Calculated properties

## tetragonal Sr3Cu2Sc2O5S2 [#139]
DFT-LDA results
E_f: -2.7 eV per atom

## LiBa4W2N7 [P2/c]
r²SCAN results
electron effective mass m*: 1.30 m_e

## orthorhombic Sr3MgGeN4 [#52], neutral V_N, site 8e at 0.02 0.08 0.66, N-rich
r²SCAN results
defect formation energy: 2.6 eV

## orthorhombic intermetallic CrMoRu [#74]
N12 results
atomic volume: 14 Å3/atom